* ordered Mg0.5Cd0.5SiAs2 in I-4, No. 82, Mg-site Ag: the study of a defect (r²SCAN, against HSE06's band edges) ΔHf of the defect at EF = E_VBM + Eg/2 in its most favorable growth limit 0.40 eV, ΔHf of the defect at EF = E_VBM + Eg/2 on its energetically preferred site, in its most favorable growth limit 0.40 eV
* ZnBe3Te4 in P3m1, No. 156, H interstitial defect: the study of a defect (r²SCAN+rVV10, against HSE06's band edges) ΔHf of the defect at EF = E_VBM + Eg/2 in its most favorable growth limit 1.23 eV
* ordered Ba0.25Sr0.75TiO3 in I4mm, No. 107, Ni interstitial defect: the study of a defect (r²SCAN, against HSE06's band edges, with one trapped carrier's self-interaction removed) ΔHf of the defect at EF = E_VBM + Eg/2 in its most favorable growth limit 0.94 eV, ΔEf of the interstitial (EF at mid-gap, μ of the pure element) 0.94 eV